DFT results

monoclinic Ni2La5 (C2/c, monoclinic) by DFT (r2SCAN) -> calculated band gap 0.0 eV
orthorhombic NaK5O2Br2 (Amm2, orthorhombic) by r2SCAN+rVV10 -> energy above hull 13 meV/atom, cohesive energy 2.98 eV/atom, density 2.65 g/cm³
CsP7 (Pbcm), (100) surface, ending in P over 2 P, from the bulk band edges by hybrid DFT (HSE06) -> surface electron affinity 2.6 eV
orthorhombic AlLu (Pbcm, orthorhombic) by DFT (r2SCAN) -> mean Bader basin volume (Lu) 17.8 Å³, mean Bader basin volume (Al) 25.7 Å³
tetragonal AlFeHf2 (P4/mmm, tetragonal) by DFT (r2SCAN) -> nearest neighbours (Hf–Fe) 2.75 Å, nearest neighbours (Hf–Al) 2.91 Å
rhombohedral Mg2Bi3Sb3O14 (R-3m, rhombohedral) by DFT (r2SCAN) -> elastic constant (C11) 275 GPa, elastic constant (C12) 101 GPa, elastic constant (C13) 113 GPa, elastic constant (C33) 280 GPa, elastic constant (C44) 92.6 GPa, elastic constant (C14) 1.6 GPa
tetragonal Pd2SrGe2 (I4/mmm, tetragonal) by SG4 -> density of states within about 0.2 eV of the Fermi level 0.551 states/eV per atom
wurtzite ZnO (P63mc, hexagonal), complex formed by oxygen-site chlorine and zinc-site indium (Cl_O–In_Zn) by hybrid DFT (HSE06) -> net spin moment (charge +2) 0 μB